Calculated properties

At the r2SCAN level, TcCl2F2 (I-42m) shows a unit-cell volume (Z = 4) of 387.0 Å³.
According to PET-OMAD-S (machine-learned potential), Y2Ga4ScAlN8 (Amm2) has a unit cell volume of 416.7 Å³ and a number of formula units Z of 2.
According to r2SCAN, Ni2CuAl (P3m1) has a unit cell volume (Z = 3) of 135.6 Å³.
At the PBEsol level, Ga4As3Bi (Pmm2) shows a cell volume V (8 atoms) of 197.5 Å³.
At the PET-MAD-S 1.6 (machine-learned potential) level, alpha-Ti (P63/mmc) shows a volume of the conventional unit cell (2 atoms) of 34.88 Å³.
According to r2SCAN, Nb3Si2 (P4/mbm) has a unit cell volume of 158.5 Å³ and a number of atoms in the cell of 10.
At the HSE06 level, Hf7Mo (P4/mmm) shows a volume of the conventional unit cell of 175.5 Å³, a number of formula units Z of 1 and a volume per atom of 21.93 Å³.
According to r2SCAN+U, Li14Cu2Os7Ta9O48 (R3) has a conventional cell volume (hexagonal axes) of 2491 Å³ and a number of atoms in the cell of 240.
According to SevenNet-l3i5 (machine-learned potential), AgLaNb2O7 (I-4m2) has a conventional cell volume of 335.7 Å³, a number of formula units Z of 2 and a volume per atom of 15.26 Å³.
At the r2SCAN+rVV10 level, GaOF (Pmmn) shows a volume of the unit cell (6 atoms) of 63.66 Å³.
At the vdW-DF3-opt1 level, Sc4Ta4Sn3Ge (I4mm) shows a volume of the unit cell of 488.3 Å³ and a number of atoms in the cell of 24.
According to r2SCAN+D3(BJ), Ga2S2Te (I4_1md) has a volume of the conventional unit cell of 508.0 Å³ and a number of formula units Z of 4.
At the r2SCAN+rVV10 level, ZrSeTe (P3m1) shows a volume of the unit cell (Z = 1) of 85.41 Å³.
According to WC, CaCuGaP2 (I-4m2) has a conventional cell volume (10 atoms) of 177.6 Å³.
According to r2SCAN+rVV10, Ba3SiS (Pnma) has a cell volume V (Z = 4) of 776.2 Å³ and a volume per atom of 38.81 Å³.
According to PBEsol, Y2NiZn3 (Pmm2) has a unit cell volume (Z = 1) of 112.2 Å³.
According to PBEsol, Sr3Nb2ZrO9 (P-3m1) has a unit cell volume (15 atoms) of 200.1 Å³ and a volume per atom of 13.34 Å³.
According to vdW-DF-C09, YBiC3N6 (Cm) has a cell volume of 291.2 Å³, a number of atoms in the cell of 22 and a volume per atom of 13.24 Å³.
At the MACE-MPA-0 (machine-learned potential) level, Rb2MgCl4 (I4/mmm) shows a unit cell volume (Z = 2) of 423.4 Å³.
According to r2SCAN, Mg2B2O5 (magnesium pyroborate) (P-1) has a unit-cell volume (Z = 2) of 170.6 Å³.
According to LDA, Ni (nickel) has a unit cell volume (4 atoms) of 40.14 Å³.
According to r2SCAN, YTaN2 (R-3m) has a unit cell volume (hexagonal axes, Z = 3) of 145.9 Å³.
According to HSE06, RaAg2GeS4 (I-42m) has a unit cell volume (16 atoms) of 394.2 Å³.
At the PBE level, double perovskite Ba2ScNbO6 (Fm-3m) shows a volume of the unit cell of 569.6 Å³ and a number of formula units Z of 4.